DFT results

crystal, symmetry, functional, result
MgRu2O5, Pmn21, "PET-OMat, harmonic, on a structure that the potential relaxed and DFT didn't", "lowest Γ-point optical phonon frequency from a machine-learned potential (negative if imaginary) 20 cm⁻¹; highest zone-centre mode wavenumber from an ML force field neglecting LO/TO splitting 676 cm⁻¹; MLIP-predicted frequency of the softest cell-doubling mode (negative for an unstable mode) 10 cm⁻¹; most negative phonon frequency (MLIP, 0 if no imaginary modes) 0 cm⁻¹; phonon ω_max (MLIP) 676 cm⁻¹; mean phonon frequency ⟨ω⟩ (MLIP) 392 cm⁻¹"
BaV2F12, Fd-3, "a learned potential, harmonic, on a structure that the potential relaxed and DFT didn't", "lowest Γ-point optical phonon frequency from a machine-learned potential (negative if imaginary) 23 cm⁻¹; highest zone-centre mode wavenumber from an ML force field neglecting LO/TO splitting 774 cm⁻¹; MLIP-predicted frequency of the softest cell-doubling mode (negative for an unstable mode) 6 cm⁻¹; most negative phonon frequency (MLIP, 0 if no imaginary modes) 0 cm⁻¹; phonon ω_max (MLIP) 774 cm⁻¹; mean phonon frequency ⟨ω⟩ (MLIP) 304 cm⁻¹"
trigonal NbHfBa₂Te₆, "P3, no. 143", "PET-MAD, harmonic, on a structure that the potential relaxed and DFT didn't", "lowest Γ-point optical phonon frequency from a machine-learned potential (negative if imaginary) 13 cm⁻¹; highest zone-centre mode wavenumber from an ML force field neglecting LO/TO splitting 212 cm⁻¹; most negative phonon frequency (MLIP, 0 if no imaginary modes) 0 cm⁻¹; phonon ω_max (MLIP) 213 cm⁻¹; mean phonon frequency ⟨ω⟩ (MLIP) 90 cm⁻¹; MLIP ratio of the top to the bottom of the first phonon gap (1 if gapless) 1.17"
hexagonal boron trifluoride (BF₃), "P6₃/m, no. 176", "a learned potential, harmonic, on a structure that the potential relaxed and DFT didn't", "lowest Γ-point optical phonon frequency from a machine-learned potential (negative if imaginary) 41 cm⁻¹; highest zone-centre mode wavenumber from an ML force field neglecting LO/TO splitting 1452 cm⁻¹; MLIP-predicted frequency of the softest cell-doubling mode (negative for an unstable mode) 31 cm⁻¹; most negative phonon frequency (MLIP, 0 if no imaginary modes) 0 cm⁻¹; phonon ω_max (MLIP) 1539 cm⁻¹; mean phonon frequency ⟨ω⟩ (MLIP) 493 cm⁻¹"